Formula	Symmetry	Functional	Result
SrY2Te4	Pnma	r2SCAN+rVV10	energy above the ground-state hull 0.0 meV/atom; energy of cohesion 4.74 eV atom⁻¹; theoretical density 5.40 g/cc; SOC-corrected formation energy -1.780 eV atom⁻¹
C<sub>10</sub>H<sub>12</sub>N<sub>2</sub>O<sub>5</sub>S	#4	r2SCAN+rVV10	energy above the ground-state hull 198 meV/atom; energy of cohesion 4.80 eV atom⁻¹; theoretical density 1.59 g/cc